First-principles data

- orthorhombic OsGa2 (Fddd): r²SCAN energy above the hull (EAH) 60 meV per atom, cohesive energy 4.80 eV per atom, mass density 12.92 g/cm³, formation energy with SOC -0.177 eV per atom